First-principles data

Within r²SCAN+rVV10, PaBaN2 (space group No. 129) (remark: the magnetic order is undecided) is found to have a magnetic moment of 0.89 μB/formula unit. Pd2CoAc6 (space group No. 189) was studied in DFT-PBEsol, where its magnetic moment equals 0.00 μB/formula unit. V2Hg3O8 (space group No. 212) was studied in r²SCAN+U, where its magnetic moment equals 0.00 μB/formula unit. VCrPt6 (space group P4/mmm) was studied in DFT-r2SCAN, where its magnetic moment equals 4.21 μB/formula unit. Cd2RuTi3 (space group No. 123) was studied in r²SCAN+D3(BJ), where its magnetic moment equals 0.17 μB/formula unit. Within RPBE, TaRuBa2O6 (space group No. 225) is found to have a magnetic moment of 1.01 μB/formula unit. Cu3Ir (space group No. 62) was studied in DFT-r2SCAN, where its magnetic moment equals 0.00 μB/formula unit. Within DFT-r2SCAN, CaGeI4 (space group Cmmm) is found to have a magnetic moment of 0.00 μB/formula unit.